AgMgVO4 in Pnma, #62, vacancy on the magnesium sublattice (v_Mg), Δμ from equilibrium with the host's decomposition products by r²SCAN with HSE06 band edges (remark: further charges may be stable) → formation energy E_f of the defect with charge -1 for a Fermi level at the top of the valence band 3.19 eV, formation energy E_f of the defect with charge -2 for a Fermi level at the top of the valence band 4.28 eV
AgNiSbS3 in P212121, #19, vacancy on the antimony sublattice (VSb), optimal growth conditions for forming the defect by r²SCAN with HSE06 band edges → formation energy E_f of the defect with charge +1 for a Fermi level at the top of the valence band 1.67 eV, formation energy E_f of the defect with charge -1 for a Fermi level at the top of the valence band 2.53 eV, formation energy E_f of the defect with charge -2 for a Fermi level at the top of the valence band 3.99 eV, formation energy E_f of the defect with charge -3 for a Fermi level at the top of the valence band 5.46 eV
AcBi3S6 in P21/m, #11, substitutional europium on the bismuth site (EuBi), 2e position (0.81, 0.25, 0.52), grown under conditions most conducive to this defect by r²SCAN+rVV10 with HSE06 band edges → formation energy E_f of the defect with charge 0 for a Fermi level at the top of the valence band 0.34 eV, formation energy E_f of the defect with charge -1 for a Fermi level at the top of the valence band 1.42 eV, formation energy E_f of the defect with charge -2 for a Fermi level at the top of the valence band 3.65 eV
Sr2GaTaO6 in I4/m, Ta vacancy, in the growth that favours it most by r²SCAN with HSE06 band edges → formation energy E_f of the defect with charge +3 for a Fermi level at the top of the valence band 2.06 eV, formation energy E_f of the defect with charge +2 for a Fermi level at the top of the valence band 3.18 eV, formation energy E_f of the defect with charge 0 for a Fermi level at the top of the valence band 6.47 eV, formation energy E_f of the defect with charge -1 for a Fermi level at the top of the valence band 8.17 eV, formation energy E_f of the defect with charge -2 for a Fermi level at the top of the valence band 10.21 eV, formation energy E_f of the defect with charge -3 for a Fermi level at the top of the valence band 12.53 eV
Sr3Al2As4 in C2/c, As on Al's site, in the growth that favours it most by r²SCAN+rVV10 with HSE06 band edges → formation energy E_f of the defect with charge +2 for a Fermi level at the top of the valence band 0.66 eV, formation energy E_f of the defect with charge +1 for a Fermi level at the top of the valence band 0.78 eV, formation energy E_f of the defect with charge 0 for a Fermi level at the top of the valence band 1.13 eV, formation energy E_f of the defect with charge -1 for a Fermi level at the top of the valence band 2.41 eV, formation energy E_f of the defect with charge -2 for a Fermi level at the top of the valence band 3.71 eV
MgCdTe2 in R3m, #160, hydrogen interstitial defect (H_i), optimal growth conditions for forming the defect by r²SCAN+rVV10 with HSE06 band edges → formation energy E_f of the defect with charge +1 for a Fermi level at the top of the valence band 0.99 eV, formation energy E_f of the defect with charge -1 for a Fermi level at the top of the valence band 3.14 eV
wurtzite BeTe, native beryllium interstitial (Be_i), optimal growth conditions for forming the defect by r²SCAN with HSE06 band edges → formation energy E_f of the defect with charge -4 for a Fermi level at the top of the valence band 15.46 eV
HgCdS2 in Pmn21, F on S's site, site 2a at 0 0.42 0.12, in the growth that favours it most by r²SCAN+rVV10 with HSE06 band edges → formation energy E_f of the defect with charge +1 for a Fermi level at the top of the valence band -0.02 eV, formation energy E_f of the defect with charge 0 for a Fermi level at the top of the valence band 1.22 eV, formation energy E_f of the defect with charge -1 for a Fermi level at the top of the valence band 2.48 eV
calcium titanate-type MgAl2O4, substitutional nitrogen on the oxygen site (NO), 4a site at x = 0, y = 0, z = 0, growth conditions giving the lowest defect formation energy by r²SCAN with HSE06 band edges (remark: further charges may be stable) → formation energy E_f of the defect with charge 0 for a Fermi level at the top of the valence band 1.82 eV, formation energy E_f of the defect with charge -1 for a Fermi level at the top of the valence band 4.26 eV
zinc-blende GaSb in F-43m, interstitial Cu, in the growth that favours it most by r²SCAN+rVV10 with HSE06 band edges → formation energy E_f of the defect with charge 0 for a Fermi level at the top of the valence band 1.97 eV
BiSb3Se6 in P21/m, #11, substitutional chromium on the antimony site (CrSb), 2e position (0.35, 0.25, 0.93), grown under conditions most conducive to this defect by r²SCAN+rVV10 with HSE06 band edges (remark: further charges may be stable) → formation energy E_f of the defect with charge +2 for a Fermi level at the top of the valence band 0.55 eV, formation energy E_f of the defect with charge 0 for a Fermi level at the top of the valence band 0.20 eV, formation energy E_f of the defect with charge -1 for a Fermi level at the top of the valence band 1.14 eV
SrGaAlS4 in P4/nbm, #125, gallium antisite on the strontium site (GaSr), optimal growth conditions for forming the defect by r²SCAN with HSE06 band edges (remark: further charges may be stable) → formation energy E_f of the defect with charge +1 for a Fermi level at the top of the valence band 0.55 eV, formation energy E_f of the defect with charge 0 for a Fermi level at the top of the valence band 2.00 eV, formation energy E_f of the defect with charge -1 for a Fermi level at the top of the valence band 3.35 eV